DFT results

Ge3Te4 (space group C2/m)
functional: r2SCAN+rVV10
small-sphere absorption in water over the 400–700 nm range: 8.1 μm²/μm³
small-sphere absorption in water over the 700–1350 nm range: 4.8 μm²/μm³